K2NaMnO4 (#11) was studied in HSE06, on the structure from r2SCAN+U, where its electronic part of the relative permittivity (εel) equals 2.68.

CsMnCl3·2H2O (#54) was studied in r2SCAN+U and HSE06, where its electronic part of the relative permittivity (εel) equals 2.62, its ε_ion equals 4.13, its refractive index n equals 1.62, its double refraction equals 0.080, its below-bandgap Fresnel reflectance equals 0.056 and its electronic polarizability αe equals 15.9 Å³ per formula unit.

Within r2SCAN, thallium(I) metaphosphate (#14) is found to have an electronic part of the relative permittivity (εel) of 3.21, an ε_ion of 11.0, a refractive index n of 1.79, a double refraction of 0.053, a below-bandgap Fresnel reflectance of 0.080 and an electronic polarizability αe of 8.29 Å³ per formula unit.

In the lab, SiO2 (phase not stated) shows an electronic permittivity of 2.3 (from n squared). In the lab, SiO2 (quartz, P3121) shows a refractive index of 1.544 (optical frequencies) and a size of the birefringence of 0.009 (approximate value). Within r2SCAN, silicon dioxide (#74) (remark: has imaginary modes) is found to have an electronic part of the relative permittivity (εel) of 1.82, a refractive index n of 1.35, a double refraction of 0.021, a below-bandgap Fresnel reflectance of 0.022, an electronic polarizability αe of 3.06 Å³ per formula unit and a largest ωLO among the polar modes of 1295 1/cm.

BaSnV2O8 (#147) was studied in r2SCAN, where its electronic part of the relative permittivity (εel) equals 3.52, its ε_ion equals 7.43, its refractive index n equals 1.88, its double refraction equals 0.037, its below-bandgap Fresnel reflectance equals 0.093 and its electronic polarizability αe equals 20.3 Å³ per formula unit.

Within HSE06, YFeIrO6 (#163) is found to have an electronic part of the relative permittivity (εel) of 8.40, a refractive index n of 2.90, a double refraction of 0.079, a below-bandgap Fresnel reflectance of 0.237 and an electronic polarizability αe of 17.7 Å³ per formula unit.

Within r2SCAN, CdZn4O5 (#119) is found to have an electronic part of the relative permittivity (εel) of 5.18, an ε_ion of 5.14, a refractive index n of 2.28, a double refraction of 0.014, a below-bandgap Fresnel reflectance of 0.152 and an electronic polarizability αe of 17.5 Å³ per formula unit.

Within r2SCAN and HSE06, europium(II) tetraborate (#31) is found to have an electronic part of the relative permittivity (εel) of 3.16, an ε_ion of 6.42, a refractive index n of 1.78, a double refraction of 0.002, a below-bandgap Fresnel reflectance of 0.078 and an electronic polarizability αe of 10.1 Å³ per formula unit.

AgPtAuF6 (P-31c) was studied in r2SCAN (remark: has imaginary modes), where its electronic part of the relative permittivity (εel) equals 4.51, its refractive index n equals 2.12, its double refraction equals 0.185, its below-bandgap Fresnel reflectance equals 0.129, its electronic polarizability αe equals 17.0 Å³ per formula unit and its largest ωLO among the polar modes equals 570 1/cm.

Sr2BN2I (#11) was studied in HSE06, where its electronic part of the relative permittivity (εel) equals 3.46, its refractive index n equals 1.86, its double refraction equals 0.054, its below-bandgap Fresnel reflectance equals 0.091 and its electronic polarizability αe equals 15.6 Å³ per formula unit.

rubidium neodymium tetraphosphate (#15) was studied in r2SCAN, where its electronic part of the relative permittivity (εel) equals 2.58, its ε_ion equals 4.37, its refractive index n equals 1.61, its double refraction equals 0.005, its below-bandgap Fresnel reflectance equals 0.054 and its electronic polarizability αe equals 20.8 Å³ per formula unit.

Within HSE06, Sr3CoRhO6 (#15) is found to have an electronic part of the relative permittivity (εel) of 4.75, a refractive index n of 2.18, a double refraction of 0.394, a below-bandgap Fresnel reflectance of 0.138 and an electronic polarizability αe of 19.5 Å³ per formula unit.